MoGeAs (space group C2/m) by DFT-r2SCAN => abs(CQ) for Ge 31.2 MHz, highest NQR transition frequency for Ge 4.94 MHz, zz component of the As electric-field-gradient tensor in its principal axis system -15.5 ×10²¹ V/m², As quadrupolar asymmetry parameter ηQ 0.91, abs(CQ) for As 116 MHz, highest NQR transition frequency for As 65.7 MHz
trigonal KIn(BF4)2 (space group P-3, No. 147) by DFT-r2SCAN => abs(CQ) for In 4.03 MHz, highest NQR transition frequency for In 0.671 MHz, zz component of the B electric-field-gradient tensor in its principal axis system -0.052 ×10²¹ V/m², B quadrupolar asymmetry parameter ηQ 0.00, abs(CQ) for B 0.051 MHz, highest NQR transition frequency for B 0.025 MHz
tetragonal Na2HgGeS4 (space group I-4, No. 82) by r²SCAN+rVV10 => abs(CQ) for S 22.5 MHz, highest NQR transition frequency for S 12.2 MHz
rhombohedral CsBiZn2Br8 (space group R-3, No. 148) by r²SCAN+rVV10 => abs(CQ) for Bi 2.88 MHz, highest NQR transition frequency for Bi 0.480 MHz, zz component of the Zn electric-field-gradient tensor in its principal axis system -4.47 ×10²¹ V/m², Zn quadrupolar asymmetry parameter ηQ 0.00, abs(CQ) for Zn 13.2 MHz, highest NQR transition frequency for Zn 3.96 MHz
cubic Zr4As3 (space group I-43d, No. 220) by DFT-r2SCAN => abs(CQ) for As 60.9 MHz, highest NQR transition frequency for As 30.4 MHz
tetragonal ZrTi2V (space group P4/mmm, No. 123) by DFT-r2SCAN => abs(CQ) for Ti 7.44 MHz, highest NQR transition frequency for Ti 1.59 MHz, zz component of the V electric-field-gradient tensor in its principal axis system 1.38 ×10²¹ V/m², V quadrupolar asymmetry parameter ηQ 0.00, abs(CQ) for V 1.74 MHz, highest NQR transition frequency for V 0.373 MHz
rhombohedral Zn2Ga4Al (space group R-3m, No. 166) by DFT-r2SCAN => abs(CQ) for Al 2.69 MHz, highest NQR transition frequency for Al 0.806 MHz
HfTi4Bi4 (space group I4/m) by DFT-r2SCAN => abs(CQ) for Ti 11.0 MHz, highest NQR transition frequency for Ti 2.36 MHz, zz component of the Bi electric-field-gradient tensor in its principal axis system -26.1 ×10²¹ V/m², Bi quadrupolar asymmetry parameter ηQ 0.07, abs(CQ) for Bi 266 MHz, highest NQR transition frequency for Bi 44.3 MHz